compound  space group  case  theory  remark  result
GaBAs2  Fmm2  -  vdW-DF  -  theoretical largest Eg near the Fermi energy 0.841 eV; theoretical energy gap between occupied and unoccupied states 0.841 eV
Rb8Sb2Se  Immm  -  r2SCAN+rVV10 shifted to the HSE06 gap  -  static refractive index n(0) 2.37; optical dielectric constant 5.62; n(589 nm) 2.78; static electronic birefringence 0.071; birefringence (λ = 589 nm) 0.276; direct absorption onset at α = 1 μm⁻¹ 1.21 eV
phosphorus dioxide fluoride (PO2F)  P2_12_12_1  negative charge carriers (e⁻)  r2SCAN + SOC  -  peak τ-scaled power factor σS²/τ at room temperature 3.2 ×10¹⁰ W/(m K² s); peak τ-scaled power factor σS²/τ at 600 K 8.8 ×10¹⁰ W/(m K² s); peak τ-scaled power factor σS²/τ at 900 K 16 ×10¹⁰ W/(m K² s)
Fe0.65B0.29P0.06 metallic glass  -  -  r2SCAN  a learned potential made the glass  density (d) 6.967 g cm⁻³; average coordination number Z 11.735; bond length (mean) 2.402 Å; ΔE_form -0.066 eV atom⁻¹
Ga3InIr2Ca2  Cm  -  r2SCAN  -  n(Ir 5d) per atom summed over filled states 8.3; normalized first moment of the occupied Ir 5d projected density of states about EF -2.52 eV; n(In 5s) per atom summed over filled states 1.2; normalized first moment of the occupied In 5s projected density of states about EF -5.72 eV; n(In 5p) per atom summed over filled states 2.2; normalized first moment of the occupied In 5p projected density of states about EF -2.98 eV
iron diboride (FeB2)  Pnma  -  PBE0  -  theoretical Eg 1.8 eV
NiInGaF6  P312  -  r2SCAN+U and HSE06  -  optical dielectric constant 2.49; ε_ion 9.23; refractive index 1.58; birefringence magnitude 0.001; reflectance in the transparent region below the gap 0.050; optical polarizability 11.2 Å³ per formula unit
CaLiGe2  Pnma  -  r2SCAN  -  imaginary part of the interband dielectric function at 0.5 eV 21; imaginary part of the interband dielectric function at 0.75 eV 18; imaginary part of the interband dielectric function at 1 eV 12; imaginary part of the interband dielectric function at 1.25 eV 6.8; imaginary part of the interband dielectric function at 1.5 eV 8.3; imaginary part of the interband dielectric function at 2 eV 7.7
indium pyrosilicate (In2Si2O7)  C2/m  indium monovacancy (V(In))  HSE06  -  trap level Et − Ev (3-/2-) 2.38 eV; trap depth Ec − Et (3-/2-) 2.34 eV
Mo3BaTe3  P6_3/m  -  r2SCAN+rVV10  -  current spin polarization P (majority minus minority) 0.00 %; rms electron velocity at the Fermi level 3.40 10⁵ m/s; minimum directional plasma frequency 0.79 eV; ρ × λ 37.5 10⁻¹⁶ Ω m²; minimum ρλ over the transport axes 15.9 10⁻¹⁶ Ω m²; ρ0λ along the worst transport axis 116.8 10⁻¹⁶ Ω m²
HfO2  Pca21  Ni on Hf's site  r2SCAN with HSE06 band edges  further charges may be stable  unpaired electron number in the q = +2 state 0.00; unpaired electron number in the q = +1 state 1; unpaired electron number in the q = 0 state 0.00; unpaired electron number in the q = -1 state 1; unpaired electron number in the q = -2 state 2
ScCaS2F  P4/nmm  -  r2SCAN  -  gravimetric heat capacity at constant volume (298 K) 0.664 J g⁻¹ K⁻¹
MnSr2AsO6  I4/m  -  r2SCAN+U  -  average QTAIM atomic volume of Sr 15.0 Å^3; average QTAIM atomic volume of Mn 7.7 Å^3; average QTAIM atomic volume of As 5.9 Å^3; average QTAIM atomic volume of O 11.9 Å^3
Ba3MgNp2O9  P-3m1  -  r2SCAN  -  energy above hull (E_hull) 35 meV atom⁻¹; cohesive energy Ec 6.07 eV atom⁻¹; theoretical density 7.55 g cm⁻³; formation energy E_f calculated with spin–orbit coupling (SOC) -3.286 eV atom⁻¹
ZnSc3O  Cmcm  -  r2SCAN  -  product of resistivity and electron mean free path along the least favourable axis 136 ×10⁻¹⁶ Ω m²
vanadium(III) oxyfluoride (VOF)  P4_12_12  -  r2SCAN+D3(BJ)  -  highest spin moment of any atom 1.641 Bohr magnetons
FeSb2Se4  C2/m  -  r2SCAN+rVV10 shifted to the HSE06 gap  -  static refractive index n(0) 3.54; optical dielectric constant 12.5; n(589 nm) 4.40; static electronic birefringence 0.405; birefringence (λ = 589 nm) 0.797; direct absorption onset at α = 1 μm⁻¹ 1.59 eV
K4NaMg3F12  Im-3m  -  r2SCAN  -  F 2p projected DOS at the Fermi level (states/eV per F atom) 0.89
CuP2TeO8  P2_1/m  -  r2SCAN+U  -  energy above hull (E_hull) 24 meV atom⁻¹; theoretical density 4.18 g cm⁻³; formation energy E_f calculated with spin–orbit coupling (SOC) -1.855 eV atom⁻¹
Ni2Pt7  Fmmm  -  PBEsol+DMFT  -  theoretical Eg 0.0 eV
rubidium tetrachloroaurate(III) (RbAuCl4)  C2/c  negative charge carriers (e⁻)  HSE06 + SOC  The electrons are so heavy that they may hop rather than move in bands, which the calculation assumes  Seebeck coefficient at 900 K and a carrier concentration of 1e+18 cm⁻³ -805 uV/K; Seebeck coefficient at 900 K and a carrier concentration of 1e+19 cm⁻³ -606 uV/K; Seebeck coefficient at 900 K and a carrier concentration of 1e+20 cm⁻³ -407 uV/K; Seebeck coefficient at 900 K and a carrier concentration of 1e+21 cm⁻³ -203 uV/K
Ca2SrBaP2O  I4mm  uniaxial [001] strain of -1%  TM  -  cell volume per atom 24 Å³/atom
Zn2AgAu2Sr(11-20)  P-3m1  8.9 Å thick film  SevenNet-l3i5 (machine-learned potential)  -  surface energy 0.6 J m-2
Mo5C2  C2/c  -  r2SCAN  -  magnetization M 0.0 Bohr magnetons per atom